Computed values

Formula & Symmetry & Method & Result \\
\hline
calcium cobalt ruthenium germanide CaCoRuGe$_{2}$ & I$\bar{4}$m2, No. 119 & PET-OMat-S (machine-learned potential) & volume of the unit cell 175.3 Å³; number of atoms in the cell 10 \\
intermetallic Sc$_{3}$Au$_{2}$Al$_{2}$Zn$_{2}$ & Cm, No. 8 & hybrid DFT (HSE06) & volume of the unit cell 326.7 Å³; number of atoms in the cell 18 \\
yttrium oxyorthogermanate & Cmc2$_{1}$, No. 36 & DFT-PBEsol & volume of the unit cell 422.9 Å³; number of formula units Z 4 \\
antimony selenoiodide & Pnma, No. 62 & PET-MAD-S 1.6+D3(BJ) (machine-learned potential) & volume of the unit cell (Z = 4) 383.2 Å³ \\
thallium tungsten oxide Tl$_{3}$W$_{2}$O$_{8}$ & R$\bar{3}$m, No. 166 & DFT (r2SCAN) & volume of the unit cell (hexagonal axes, 39 atoms) 685.6 Å³ \\
Cs$_{3}$SbO$_{3}$ & P2$_{1}$3, No. 198 & r2SCAN+rVV10 & volume of the unit cell 748.2 Å³; number of formula units Z 4 \\
NiCl3 & P-1 & r2SCAN+U+rVV10 & volume of the unit cell (8 atoms) 167.3 Å³ \\
In5PAs2Sb2 & R3m & DFT (LDA) & volume of the unit cell (hexagonal axes) 880.3 Å³; number of formula units Z 3 \\
cesium cadmium tin telluride Cs$_{2}$CdSnTe$_{4}$ & I$\bar{4}$2m, No. 121 & r2SCAN+rVV10 & volume of the unit cell (Z = 2) 621.0 Å³ \\
YB$_{7}$O$_{12}$ & P$\bar{3}$, No. 147 & DFT (r2SCAN) & volume of the unit cell 456.4 Å³; number of formula units Z 2 \\
gadolinium monosilicide & Pnma, No. 62 & SevenNet-l3i5 (machine-learned potential) & volume of the unit cell 178.6 Å³; number of formula units Z 4; volume per atom 22.33 Å³ \\
cesium strontium plutonium oxide Cs$_{2}$SrPuO$_{4}$ & P2/m, No. 10 & DFT (r2SCAN) & volume of the unit cell 160.1 Å³; number of atoms in the cell 8 \\